Calculated properties

crystal  space group  theory  result
monoclinic C8H7BrO4  P21/c  r2SCAN+rVV10  hole effective mass at 22° from [10−1] 3.5 m₀; hole effective mass at 26° from [101] 6.1 m₀; hole mass along the b-axis 14 m₀
Ni(100) contact to monolayer HfSe2  -  r2SCAN+rVV10  Wad (unrelaxed) 1.316 J m⁻²; equilibrium interlayer distance deq 2.116 Å; contact work function 5.039 eV; change in E_vac after adding the 2D layer -0.195 eV